Simulation summary

When Al$_{3}$PAsSb (P3m1) is calculated with DFT (r2SCAN), the volume of the conventional unit cell (Z = 1) is 144.7 Å³. We ran DFT (PBEsol) on In$_{2}$Sb$_{7}$ (P$\bar{3}$1m) and found that its unit cell volume is 239.2 Å³ and its number of formula units Z is 1. We ran PBE0 on alpha-titanium aluminium carbide 312 and found that its volume of the unit cell is 149.5 Å³ and its number of formula units Z is 2. When GaAl$_{4}$Sb$_{5}$ (Imm2) is calculated with MACE-MPA-0+D3(BJ) (machine-learned potential), the conventional cell volume is 577.6 Å³ and the number of formula units Z is 2. When BeGeAsP (Pm) is calculated with PET-OMat-S (machine-learned potential), the unit cell volume (Z = 2) is 152.2 Å³ and the volume per atom is 19.02 Å³. We ran HSE06+D3 on Rb2AsSe2 (P21/c) and found that its volume of the unit cell (20 atoms) is 692.4 Å³. We ran DFT (PBEsol) on ZnGeN2 (R-3m) and found that its cell volume (hexagonal axes, Z = 3) is 156.5 Å³. When Ti$_{2}$AuC MAX phase is calculated with DFT (r2SCAN), the volume of the unit cell (Z = 2) is 110.7 Å³.